DFT results

formula; space group; case; method; remark; result
Ga2Rh3Mo; P4/mmm; -; r2SCAN; -; "avg. Bader charge (Mo) 0.77 e; avg. Bader charge (Rh) -0.68 e; avg. Bader charge (Ga) 0.64 e"
InNi2Cu; I-4m2; -; r2SCAN+rVV10; -; "electronic DOS in a window of about ±0.2 eV centered on the Fermi energy 0.556 states/eV per atom; Fermi velocity averaged over the Fermi surface 5.142 10⁵ m/s"
ordered Mg0.75Cd0.25Te0.25S0.75; R3m; uniaxial strain ∥ [11-20]: +1%, transverse dimensions constant; PBEsol; -; ε_s 8.0
GaAg3Y4; R-3m; -; r2SCAN; -; "mean Y Bader volume 17.2 Å3; mean Ag Bader volume 29.9 Å3; mean Ga Bader volume 30.6 Å3"
Sc4Bi4Ba7KO24; P-43m; -; r2SCAN; -; heat of formation -2.56 eV/atom
C11H13N5O4S; P-1; -; r2SCAN+rVV10; -; "mean C Bader volume 8.7 Å3; mean H Bader volume 5.6 Å3; mean O Bader volume 15.6 Å3; mean N Bader volume 15.3 Å3; mean S Bader volume 5.9 Å3"
MnZn4Se4S; Imm2; T = 300 K; r2SCAN; -; "frequency at which the normalised accumulated lattice thermal conductivity reaches 50% 38 cm⁻¹; frequency at which the normalised accumulated lattice thermal conductivity reaches 90% 94 cm⁻¹"
Ga3Zn9Cr2; P-3m1; -; r2SCAN; -; "free-carrier plasma frequency 3.01 eV; v_F,rms 3.39 ×10⁵ m/s; ρ_0λ product 21.0 ×10⁻¹⁶ Ω m²; plasma frequency along the direction where it is lowest 2.32 eV; max. plasma freq. 3.30 eV; resistivity–mean free path product along the best axis 18.8 ×10⁻¹⁶ Ω m²"
Hg6MgTe7; R3m; -; PET-OMAD-S (machine-learned potential); -; volume 34.5 Å³/atom
InSnSbSe; R3m; -; r2SCAN + spin-orbit coupling; The undoped crystal's own electrons and holes change the coefficient by 10 μV/K or more up to 10²⁰ per cm³ at 300 K, up to 10²⁰ at 600 K and up to 10²¹ at 900 K, and the second set's often at heavier doping and lower temperature too. Those values hang on the overlap, and on giving electrons and holes the same relaxation time. r2SCAN can close a real gap. HSE06 gives these bands no gap; "Seebeck tensor component S_aa at room temperature without doping 25 μV K⁻¹; Seebeck tensor component S_aa at 600 K without doping 29 μV K⁻¹; Seebeck tensor component S_aa at 900 K without doping 25 μV K⁻¹; intrinsic S_cc(300 K) -9 μV K⁻¹; intrinsic S_cc(600 K) -16 μV K⁻¹; intrinsic S_cc(900 K) -17 μV K⁻¹"
Zn(NH3)CO3; Pna21; -; r2SCAN; -; "refractive index n_a (E ∥ a) 1.600; refractive index for light polarized along the b axis 1.582; refractive index n_c (E ∥ c) 1.513"
ordered LiBaSb0.5P0.5; P-6m2; -; r2SCAN+rVV10; -; average electron effective mass 0.43 m_e
Pb2AuPt; P-3m1; -; PBEsol; -; "electronic DOS in a window of about ±0.2 eV centered on the Fermi energy 0.440 states/eV per atom; Fermi velocity averaged over the Fermi surface 8.568 10⁵ m/s"
ordered Mg0.125Cd0.125Zn0.75O; Pm; neutral O-site vacancy (VO) (site 1 of 8), 32-atom host supercell; DD-r2SCANH; -; "calculated largest gap near E_F 3.174 eV; calculated occupied-unoccupied gap 3.174 eV"
CaTc2O8; P-3m1; -; r2SCAN+D3(BJ); doubtful; lattice constant c 4.993 Å
orthorhombic tin(II) telluride (SnTe); Pnma, orthorhombic; Nd dopant on a Sn site, in the growth limit that most favours this defect; r2SCAN+rVV10 with HSE06 band edges; -; formation energy with the Fermi level at midgap 0.37 eV